First-principles data

Within r2SCAN + spin-orbit coupling, VRhPtZn (P4mm) is found to have a magnetocrystalline anisotropy constant of 1.35 MJ/m³ and an E_MCA of 0.47 meV per magnetic atom.